Calculated properties

| crystal | symmetry | functional | result |
|---|---|---|---|
| C₁₃H₁₇NO₃SSe₂ | P-1 | r²SCAN+rVV10 | effective mass of holes at 14° to the a-axis 36 m₀; valence-band hole effective mass at an angle of 17° to the reciprocal axis c* 47 m₀ |
| Na₂MgSnBr₆ | R3 | r²SCAN+rVV10 | ab-plane hole mass 6.4 m₀; effective hole mass along the crystallographic c axis 4.0 m₀ |
| CdCoPu₂O₈ | Cmmm | r²SCAN+U | effective hole mass along the crystallographic c axis 2.3 m₀; m_h* (∥ b) 12 m₀ |
| CdWF6 | C2/m | r²SCAN+U+rVV10 | effective mass of holes at 11° to the a-axis 6.5 m₀; m_h* (∥ b) 13 m₀; valence-band hole effective mass at an angle of 11° to the reciprocal axis c* 24 m₀ |